## Al2Ru2La2C (C2/m, #12)
r2SCAN results
cell volume V (14 atoms): 283.8 Å³

## Sn2Pb2Sb2Te (R-3m, #166)
r2SCAN results
cell volume (hexagonal axes, 21 atoms): 673.9 Å³
volume per atom: 32.09 Å³

## rock-salt tin antimonide
SCAN results
conventional cell volume (8 atoms): 229.3 Å³
volume per atom: 28.67 Å³

## Mg4SeTe3 (R3m, #160)
PBEsol+D3 results
conventional cell volume (hexagonal axes): 747.7 Å³
number of formula units Z: 3